DFT results

In0.875Al0.125P/In0.4375Ga0.5625As on In0.875Al0.125P(110)
functional: HSE06+SOC
conduction band step from In$_{0.875}$Al$_{0.125}$P to In$_{0.4375}$Ga$_{0.5625}$As: -0.431 eV
valence band step from In$_{0.4375}$Ga$_{0.5625}$As to In$_{0.875}$Al$_{0.125}$P: -0.519 eV
calculated energy gap of In$_{0.875}$Al$_{0.125}$P: 1.66 eV
calculated energy gap of In$_{0.4375}$Ga$_{0.5625}$As: 0.716 eV

In$_{x}$Ga$_{1-x}$As (x = 0.625)/In$_{0.4375}$Al$_{0.5625}$As$_{0.125}$P$_{0.875}$ heterojunction grown on In$_{0.375}$Al$_{0.625}$As(001)
functional: HSE06+SOC
conduction band step from In$_{0.625}$Ga$_{0.375}$As to In$_{0.4375}$Al$_{0.5625}$As$_{0.125}$P$_{0.875}$: 0.661 eV
valence band step from In$_{0.4375}$Al$_{0.5625}$As$_{0.125}$P$_{0.875}$ to In$_{0.625}$Ga$_{0.375}$As: 0.617 eV
calculated energy gap of In$_{0.625}$Ga$_{0.375}$As: 0.557 eV
calculated energy gap of In$_{0.4375}$Al$_{0.5625}$As$_{0.125}$P$_{0.875}$: 1.83 eV

GaAs0.4375Sb0.5625/GaAs0.3125Sb0.6875 on AlAs0.5625Sb0.4375(110)
functional: HSE06+SOC
conduction band step from GaAs$_{0.4375}$Sb$_{0.5625}$ to GaAs$_{0.3125}$Sb$_{0.6875}$: 0.133 eV
valence band step from GaAs$_{0.3125}$Sb$_{0.6875}$ to GaAs$_{0.4375}$Sb$_{0.5625}$: -0.135 eV
calculated energy gap of GaAs$_{0.4375}$Sb$_{0.5625}$: 0.696 eV
calculated energy gap of GaAs$_{0.3125}$Sb$_{0.6875}$: 0.694 eV

In$_{0.375}$Al$_{0.625}$As$_{0.9375}$Sb$_{0.0625}$/GaAs heterojunction grown on GaAs(001)
functional: HSE06+SOC
conduction band step from In$_{0.375}$Al$_{0.625}$As$_{0.9375}$Sb$_{0.0625}$ to GaAs: -0.193 eV
valence band step from GaAs to In$_{0.375}$Al$_{0.625}$As$_{0.9375}$Sb$_{0.0625}$: -0.065 eV
calculated energy gap of In$_{0.375}$Al$_{0.625}$As$_{0.9375}$Sb$_{0.0625}$: 1.562 eV
calculated energy gap of GaAs: 1.304 eV

β-(Al$_{x}$Ga$_{1-x}$)$_{2}$O$_{3}$ (x = 0.25)/β-Al$_{1.25}$In$_{0.5}$Ga$_{0.25}$O$_{3}$ heterojunction grown on β-Al$_{0.75}$Ga$_{1.25}$O$_{3}$(001)
functional: a dielectric-dependent hybrid+SOC
conduction band step from β-Al$_{0.5}$Ga$_{1.5}$O$_{3}$ to β-Al$_{1.25}$In$_{0.5}$Ga$_{0.25}$O$_{3}$: 0.008 eV
calculated energy gap of β-Al$_{0.5}$Ga$_{1.5}$O$_{3}$: 5.611 eV
calculated energy gap of β-Al$_{1.25}$In$_{0.5}$Ga$_{0.25}$O$_{3}$: 5.601 eV

K$_{x}$Ag$_{1-x}$SbO$_{3}$ (x = 0.5)/KTaO$_{3}$ heterojunction grown on K$_{0.5}$Ag$_{0.5}$SbO$_{3}$(001)
functional: a dielectric-dependent hybrid+SOC
remark: this method failed a lab check: barrier for electrons
conduction band step from K$_{0.5}$Ag$_{0.5}$SbO$_{3}$ to KTaO$_{3}$: 2.06 eV